## RuMoCSi (P3m1)
DFT-PBEsol results
density of states within about 0.2 eV of the Fermi level: 0.976 states/eV per atom
mean Fermi velocity: 2.257 10⁵ m/s
shear modulus (Hill average): 77.10 GPa
Young's modulus (Hill average): 210.5 GPa
elastic constant C11: 347.1 GPa
elastic constant C12: 158.4 GPa

## LuAuGe (P63mc), +4.5% biaxial strain in the (0001) plane
DFT-r2SCAN results
density of states within about 0.2 eV of the Fermi level: 0.135 states/eV per atom
energy relative to the unstrained cell: 55.01 meV/atom
mean in-plane stress, positive in tension: 9.056 GPa

## γ''-NbNi₃
revTPSS results
density of states within about 0.2 eV of the Fermi level: 0.409 states/eV per atom
mean Fermi velocity: 4.094 10⁵ m/s

## gamma-TiAl (P4/mmm), at 4 GPa
DFT-PBEsol results
density of states within about 0.2 eV of the Fermi level: 0.900 states/eV per atom
mean Fermi velocity: 3.711 10⁵ m/s
shear modulus (Hill average): 74.95 GPa
Young's modulus (Hill average): 189.9 GPa
elastic constant C11: 225.2 GPa
elastic constant C12: 76.95 GPa
experimental value: TiAl (γ, P4/mmm) at ambient pressure: shear modulus = 70.1 GPa, Young's modulus = 170 GPa (298 K, approximate)

## Zr2Ni (I4/mcm)
DFT (LDA) results
density of states within about 0.2 eV of the Fermi level: 0.997 states/eV per atom

## Sn3Si2Ge5 (R3m), +0.8% uniaxial strain along [0001]
DFT-PBE results
density of states within about 0.2 eV of the Fermi level: 0.072 states/eV per atom
energy relative to the unstrained cell: 0.508 meV/atom
uniaxial stress, positive in tension: 0.800 GPa

## InAuPdSn (P3m1, No. 156)
DFT-PBE results
density of states within about 0.2 eV of the Fermi level: 0.482 states/eV per atom
mean Fermi velocity: 8.310 10⁵ m/s

## orthorhombic TiNiSi(100) slab, film 12.3 angstroms in thickness
DFT-PBE results
density of states within about 0.2 eV of the Fermi level: 0.611 states/eV per atom

## LuCdGe (P6₃/mmc, No. 194), using the LuAuGe cell parameters
PW91 results
density of states within about 0.2 eV of the Fermi level: 0.433 states/eV per atom

## HfZr₂CN₂ (P-3m1, No. 164), using the HfNb₂CN₂ cell parameters
DFT-r2SCAN results
density of states within about 0.2 eV of the Fermi level: 0.252 states/eV per atom
Drude plasma energy (mean over directions): 7.194 eV
Drude plasma energy (in the basal plane): 7.441 eV
Drude plasma energy (along c): 6.673 eV
resistivity times mean free path, ρλ (mean over directions): 9.075 10⁻¹⁶ Ω m²
resistivity times mean free path, ρλ (in the basal plane): 8.554 10⁻¹⁶ Ω m²

## alpha-Ti (P63/mmc)
DFT-PBE results
density of states within about 0.2 eV of the Fermi level: 1.084 states/eV per atom
mean Fermi velocity: 2.580 10⁵ m/s

## L12 Zr₃Al, at 2 gigapascals
DFT-PBEsol results
density of states within about 0.2 eV of the Fermi level: 0.705 states/eV per atom
mean Fermi velocity: 3.510 10⁵ m/s
Drude plasma energy (mean over directions): 3.879 eV
resistivity times mean free path, ρλ (mean over directions): 14.23 10⁻¹⁶ Ω m²

## B2 AuLu (Pm-3m, No. 221)
MS2 results
density of states within about 0.2 eV of the Fermi level: 0.468 states/eV per atom
mean Fermi velocity: 7.536 10⁵ m/s

## AlB2-type yttrium diboride (P6/mmm, No. 191)
DFT-PBE results
density of states within about 0.2 eV of the Fermi level: 0.327 states/eV per atom
mean Fermi velocity: 6.012 10⁵ m/s
Drude plasma energy (mean over directions): 5.195 eV
Drude plasma energy (in the basal plane): 5.395 eV
Drude plasma energy (along c): 4.772 eV
resistivity times mean free path, ρλ (mean over directions): 11.52 10⁻¹⁶ Ω m²

## niccolite (nickel monoarsenide), at 8 gigapascals
DFT-PBEsol results
density of states within about 0.2 eV of the Fermi level: 0.507 states/eV per atom
mean Fermi velocity: 6.128 10⁵ m/s
shear modulus (Hill average): 59.39 GPa
Young's modulus (Hill average): 161.5 GPa
elastic constant C11: 254.5 GPa
elastic constant C12: 176.8 GPa

## CuSn3 (P4/mmm)
DFT (LDA) results
density of states within about 0.2 eV of the Fermi level: 0.432 states/eV per atom